DFT results

When monoclinic MnFeB8 (space group P2/m) is calculated with SCAN+rVV10, the cell volume V is 70.99 Å³, the number of atoms in the cell is 10 and the volume per atom is 7.099 Å³.
When Ti4N5 (space group I4/m) is calculated with r2SCAN, the cell volume V (18 atoms) is 183.1 Å³.
We ran SevenNet-l3i5 (machine-learned potential) on orthorhombic Li3AgO4 (space group Pmmm) and found that its cell volume V (8 atoms) is 101.2 Å³.
We ran r2SCAN on trigonal TlAsTeO6 (space group P-31c) and found that its cell volume V (Z = 2) is 278.8 Å³.
When monoclinic MgSeF (space group C2/m) is calculated with PBE0-1/3, the cell volume V is 229.9 Å³ and the number of atoms in the cell is 12.
When Ba2NiF6 (space group P-3m1) is calculated with SCAN+rVV10, the cell volume V (9 atoms) is 126.0 Å³.
We ran PBEsol+D3(BJ) on rhombohedral KMg2Cd2As3 (space group R-3m) and found that its cell volume V (hexagonal axes) is 571.6 Å³, its number of atoms in the cell is 24 and its volume per atom is 23.82 Å³.
We ran LDA on orthorhombic In2GaSb2Bi (space group Imm2) and found that its cell volume V (12 atoms) is 396.9 Å³.
When hexagonal KMo3S3 (space group P63/m) is calculated with r2SCAN, the cell volume V is 300.6 Å³ and the number of atoms in the cell is 14.
We ran PBE on tetragonal CdHg4S5 (space group I-4m2) and found that its cell volume V is 536.8 Å³ and its number of formula units Z is 2.
When rhombohedral MgCoMn3O8 (space group R-3m) is calculated with r²SCAN+U, the cell volume V (hexagonal axes, Z = 3) is 428.2 Å³.
When monoclinic InSnF7 (space group P21) is calculated with r²SCAN+rVV10, the cell volume V is 235.8 Å³, the number of atoms in the cell is 18 and the volume per atom is 13.10 Å³.